Computed values

MgCdPb2O4 (Pm); DFT-PBE; unit-cell volume (8 atoms) 157.4 Å³
HfAuIn (F-43m); LAK; unit cell volume (Z = 4) 276.5 Å³
monoclinic ZrNbSn2Te4Se4 (Pm, monoclinic); rev-vdW-DF2; conventional cell volume 342.3 Å³; number of formula units Z 1
tetragonal BaSc2ZnSe5 (I4/mcm, tetragonal); PET-MAD-S 1.6 (machine-learned potential); cell volume (36 atoms) 834.3 Å³